{"compound": "La2ThSnSe3", "space_group": "Cc, no. 9", "method": "r²SCAN+rVV10", "volume of the unit cell (Z = 4) [Å³]": 767.2}
{"compound": "MgHf3N4", "space_group": "Pm-3m", "method": "DFT (r2SCAN)", "unit-cell volume [Å³]": 90.24, "number of atoms in the cell": 8}
{"compound": "SnPbSeTe", "space_group": "I-4m2, no. 119", "method": "optB88-vdW", "unit cell volume [Å³]": 504.1, "number of formula units Z": 4}
{"compound": "BiCu16Zn8Si7Te31I", "space_group": "Cm", "method": "HSEsol", "cell volume [Å³]": 3386, "number of formula units Z": 2, "volume per atom [Å³]": 26.45}